Simulation summary

Ag4MnTe4 in I-42m by r²SCAN+rVV10 -> 50 K vibrational entropy 104.4 J/(mol K), 100 K vibrational entropy 213.3 J/(mol K), 200 K vibrational entropy 352.8 J/(mol K), 298 K vibrational entropy 439.2 J/(mol K), 600 K vibrational entropy 594.0 J/(mol K), 1000 K vibrational entropy 708.3 J/(mol K)
SrRhGe3 in I4mm by PBEsol+DMFT -> linear specific heat coefficient γ 4.195 mJ/(mol K²)
Fe2TeSe3 in Pm by r2SCAN -> energy above the convex hull 115 meV per atom, atomisation energy per atom 3.41 eV per atom, DOS at the Fermi level 0.29 per eV per atom, γ_bare 4.14 mJ/(mol K²), ρ 6.27 g/cm³, E_form (SOC) -0.208 eV per atom
amorphous Sb56Se44 by r²SCAN+rVV10 (remark: a learned potential made the glass) -> vibrational contribution to the entropy at 300 K 5.54 k_B per atom, ZPVE 20.5 meV per atom
ZnS2 in Pa-3 by r2SCAN -> 50 K vibrational entropy 7.8 J/(mol K), 100 K vibrational entropy 27.3 J/(mol K), 200 K vibrational entropy 62.7 J/(mol K), 298 K vibrational entropy 88.2 J/(mol K), 600 K vibrational entropy 137.7 J/(mol K), 1000 K vibrational entropy 175.2 J/(mol K)
TiBiSe2 in P-6m2 by PBEsol+DMFT -> linear specific heat coefficient γ 11.808 mJ/(mol K²)
W3O8 in Cmmm by r²SCAN+U -> energy above the convex hull 14 meV per atom, DOS at the Fermi level 0.07 per eV per atom, γ_bare 1.9 mJ/(mol K²), ρ 8.92 g/cm³, N(EF) with SOC 0.07 per eV per atom
CuPd2S4 in Cmmm by r2SCAN -> energy above the convex hull 34 meV per atom, atomisation energy per atom 3.75 eV per atom, DOS at the Fermi level 0.18 per eV per atom, γ_bare 2.87 mJ/(mol K²), ρ 5.44 g/cm³
FeCu5Au6 in Immm by r2SCAN -> energy above the convex hull 35 meV per atom, atomisation energy per atom 3.74 eV per atom, DOS at the Fermi level 0.32 per eV per atom, γ_bare 9.1 mJ/(mol K²), ρ 14.69 g/cm³, E_form (SOC) -0.027 eV per atom
amorphous Co–Nb–Hf (68 at.% Co, 18 at.% Nb and 14 at.% Hf) by r2SCAN (remark: a learned potential made the glass; some cells are partly ordered) -> vibrational contribution to the entropy at 300 K 4.01 k_B per atom, ZPVE 31.6 meV per atom
yttrium oxyfluoride (YOF) in C2/c by r²SCAN, harmonic -> edge wavenumber ratio ν_high/ν_low for the first gap in the r2SCAN lattice vibration spectrum (1 in the absence of a gap) 1, r2SCAN ZPE 55.4 meV per atom, S_vib(298 K, r2SCAN) 65.1 J/(mol K)
LaPt4Sn in F-43m by r2SCAN -> energy above the convex hull 99 meV per atom, atomisation energy per atom 5.77 eV per atom, DOS at the Fermi level 0.65 per eV per atom, γ_bare 9.24 mJ/(mol K²), ρ 15.05 g/cm³, E_form (SOC) -0.751 eV per atom
La2Ag2Ga in C2/m by r2SCAN -> energy above the convex hull 64 meV per atom, atomisation energy per atom 3.68 eV per atom, DOS at the Fermi level 0.87 per eV per atom, γ_bare 10.25 mJ/(mol K²), ρ 7.18 g/cm³
AlSiS in R-3m by first-order quasi-harmonic phonons in HSE06+D3 (with r²SCAN's k-mesh correction) (remark: relaxed again to a c axis 9% shorter than its try's) -> mean linear thermal expansivity αV/3 at 300 K from HSE06 4.5 ppm/°C, HSE06 mean CLTE, 300 K to 1000 K 5.4 ppm/°C, HSE06 Grüneisen parameter γ at 300 K 0.343, (∂P/∂T)_V at 300 K (HSE06) 0.56 MPa/K, specific heat at constant pressure at 300 K calculated with HSE06 61.5 J/(mol K), lattice thermal expansion coefficient (1/a)(da/dT) at 300 K using HSE06 3.6 ppm/°C
MoCr4Zn in F-43m by PBEsol+DMFT -> linear specific heat coefficient γ 7.494 mJ/(mol K²)
HfFeP in Pnma by r2SCAN -> energy above the convex hull 19 meV per atom, atomisation energy per atom 5.76 eV per atom, DOS at the Fermi level 0.39 per eV per atom, γ_bare 2.76 mJ/(mol K²), ρ 10.46 g/cm³, E_form (SOC) -0.956 eV per atom
FeTi2Si2 in P4/mbm by PBEsol+DMFT -> linear specific heat coefficient γ 18.675 mJ/(mol K²)
antiperovskite Y3SnC by r2SCAN -> Cv(50 K) 39.5 J/(mol K), Cv(100 K) 76.0 J/(mol K), Cv(200 K) 103.5 J/(mol K), Cv(298 K) 113.5 J/(mol K), Cv(600 K) 121.5 J/(mol K), Cv(1000 K) 123.5 J/(mol K)
Hf2TiRh in P4/mmm by r2SCAN -> energy above the convex hull 17 meV per atom, atomisation energy per atom 6.19 eV per atom, DOS at the Fermi level 0.44 per eV per atom, γ_bare 4.12 mJ/(mol K²), ρ 11.43 g/cm³, E_form (SOC) -0.487 eV per atom
nickel carbodiimide (NiCN2) in P63/mmc by r2SCAN -> Cv(50 K) 6.0 J/(mol K), Cv(100 K) 24.4 J/(mol K), Cv(200 K) 52.0 J/(mol K), Cv(298 K) 65.6 J/(mol K), Cv(600 K) 83.2 J/(mol K), Cv(1000 K) 91.6 J/(mol K)
Sc4Pd5Al in P4/mmm by r2SCAN -> energy above the convex hull 37 meV per atom, atomisation energy per atom 4.91 eV per atom, DOS at the Fermi level 0.55 per eV per atom, γ_bare 13.0 mJ/(mol K²), ρ 7.15 g/cm³
Nb5Fe in P4/mmm by r2SCAN -> energy above the convex hull 44 meV per atom, atomisation energy per atom 6.10 eV per atom, DOS at the Fermi level 1.05 per eV per atom, γ_bare 14.82 mJ/(mol K²), ρ 8.50 g/cm³
WPt2Co in Ama2 by PBEsol+DMFT -> linear specific heat coefficient γ 19.600 mJ/(mol K²)
Co5CuGa4 in P4/mmm by PBEsol+DMFT -> linear specific heat coefficient γ 19.92 mJ/(mol K²)